Simulation summary

LDA gives In$_2$PAs (P-4m2, no. 115) a volume of the unit cell of 105.7 Å³, a number of formula units Z of 1 and a volume per atom of 26.42 Å³. SevenNet-0 (machine-learned potential) predicts that ScInAu$_2$O$_6$ (P2/m, no. 10) has a cell volume V of 135.6 Å³ and a number of formula units Z of 1. LDA predicts that La$_3$Sn (Pm-3m, no. 221) has a conventional cell volume (4 atoms) of 117.3 Å³. PBEsol gives RbMg$_2$AsSe (I-4m2, no. 119) (remark: doubtful) a unit cell volume of 317.7 Å³ and a number of formula units Z of 2.